DFT results

* Ca₂PdPt₃ (#166): PBEsol transverse speed of sound in a polycrystal 2.288 km/s, elastic Debye temperature 289.1 K
* AgCuHgGeSe4 (Ama2): PET-OMat-S (machine-learned potential) transverse speed of sound in a polycrystal 1.437 km/s, elastic Debye temperature 162.9 K
* Sr5CaGeO8 (Immm): PBEsol transverse speed of sound in a polycrystal 3.540 km/s, elastic Debye temperature 464.1 K
* AgCdHgGaTe₄ (#82): LDA transverse speed of sound in a polycrystal 1.606 km/s, elastic Debye temperature 170.1 K
* BaBiSe3 (C2/m): PBEsol transverse speed of sound in a polycrystal 1.464 km/s, elastic Debye temperature 151.9 K
* Cu₃ClI₂ (#44): PBEsol+D3(BJ) transverse speed of sound in a polycrystal 1.436 km/s, elastic Debye temperature 169.3 K
* Nb2Ta2VAl (C2/m): PET-MAD-S 1.6 (machine-learned potential) transverse speed of sound in a polycrystal 2.722 km/s, elastic Debye temperature 349.4 K
* YMn2SnSi (Cmcm): SevenNet-l3i5 (machine-learned potential) transverse speed of sound in a polycrystal 2.544 km/s, elastic Debye temperature 323.9 K
* B5N4Sb (I-4): GFN1-xTB (tight binding) transverse speed of sound in a polycrystal 5.803 km/s, elastic Debye temperature 960.8 K
* TaMn4Al3 (P4/mmm): PBEsol transverse speed of sound in a polycrystal 3.255 km/s, elastic Debye temperature 462.4 K
* LuRhPtAu (#47): HISS transverse speed of sound in a polycrystal 2.192 km/s, elastic Debye temperature 284.6 K
* ordered Sc₀.₈Ga₀.₂N (#71): PBEsol transverse speed of sound in a polycrystal 5.411 km/s, elastic Debye temperature 804.7 K
* Sc₉NiPd₂ (#71): PET-OMat-S (machine-learned potential) transverse speed of sound in a polycrystal 2.698 km/s, elastic Debye temperature 325.1 K
* SrZn₂Ga (#166): HISS transverse speed of sound in a polycrystal 2.126 km/s, elastic Debye temperature 246.2 K